DFT results

C8H9N5O2S (P-1) | r²SCAN+rVV10 | conduction-band density-of-states effective mass: 7.5 m_0 | effective conduction band density of states (300 K): 5.2e+20 per cm³ | CB1–CB2 separation: 0.01 eV | valence-band hole effective mass: 5.3 m_0 | m_h* (DOS): 6.1 m_0 | N_V (300 K): 3.8e+20 per cm³
RbTl3I4 (Cmmm) | r²SCAN+rVV10 | energy separation between the two highest valence bands: 0.69 eV
AgAlSiTe4 (I-4) | MACE-MPA-0 (machine-learned potential) | atomic volume: 32.1 Å³/atom
CuAl2(101) on a BaS(100) substrate | r²SCAN+rVV10 | shortest interatomic distance across the interface: 2.25 Å | interface dipole potential: 2.38 eV
CaHfPd6 (P4/mmm) | DFT (r2SCAN) | interband part of Im ε(ω) at a photon energy of 3 eV: 16 | interband part of Im ε(ω) at a photon energy of 5 eV: 8.1
glassy yttrium silicon boron aluminum oxide (Y0.35Si0.3B0.27Al0.08O1.65) | r²SCAN+rVV10 (remark: a learned potential made the glass; this method failed its lab check; its conductivities tend to be low) | thermal conductivity at 600 K from Allen-Feldman theory: 0.866 W m-1 K-1
Y3Pt2Si2 (Cmcm) | DFT (r2SCAN) | reflectivity for light of wavelength 450 nm: 40 % | reflectivity for light of wavelength 550 nm: 51 % | reflectivity for light of wavelength 633 nm: 50 % | reflectivity for light of wavelength 650 nm: 50 %
SbAs3Se6 (P21/m), arsenic self-interstitial, growth conditions giving the lowest defect formation energy | r²SCAN+rVV10 with HSE06 band edges (remark: further charges may be stable) | E_f(q = +3, E_F = E_VBM): -0.44 eV | E_f(q = +2, E_F = E_VBM): 0.25 eV | E_f(q = +1, E_F = E_VBM): 1.05 eV | E_f(q = 0, E_F = E_VBM): 1.99 eV
TiAlB4 (P6/mmm), -3% biaxial strain in the (11-20) plane | DFT (r2SCAN) | lattice strain Δd/d_0 of the (11-20) planes: 0.601 %
BaPdAl2O5 (C2) | DFT (r2SCAN) | ΔH_f: -2.62 eV/atom
Ba3Cu2Sc2O5S2 (I4/mmm), electrons | r²SCAN + spin-orbit coupling | thermopower at 600 K for a doping level of 1e+18 cm⁻³: -501 μV K⁻¹ | thermopower at 600 K for a doping level of 1e+19 cm⁻³: -304 μV K⁻¹ | thermopower at 600 K for a doping level of 1e+20 cm⁻³: -122 μV K⁻¹
Zn2TeSe (P-4m2), aluminum substitutional on zinc, growth conditions giving the lowest defect formation energy | r²SCAN+rVV10 with HSE06 band edges | defect formation energy E^f for a mid-gap Fermi level: 0.09 eV